compound, symmetry, method, remark, result
In2S, P31m, HSE06 with spin–orbit coupling, -, Seebeck coefficient at zero doping and T = 300 K 63 uV/K; Seebeck coefficient at zero doping and T = 600 K 68 uV/K; Seebeck coefficient at zero doping and T = 900 K 56 uV/K
tetragonal BiIn2Te4, "P4/nnc, tetragonal", r2SCAN with spin–orbit coupling, "The undoped crystal's own electrons and holes change the coefficient by 10 μV/K or more up to 10¹⁸ per cm³ at 900 K, and the second set's often at heavier doping and lower temperature too. Those values hang on the gap, and on giving electrons and holes the same relaxation time. r2SCAN usually makes a gap too narrow. HSE06 gives these bands a gap of 1.17 eV", intrinsic Seebeck coefficient along the a axis at 600 K 681 uV/K; intrinsic Seebeck coefficient along the a axis at 900 K 466 uV/K; Seebeck coefficient along c at zero doping and T = 600 K 331 uV/K; Seebeck coefficient along c at zero doping and T = 900 K 198 uV/K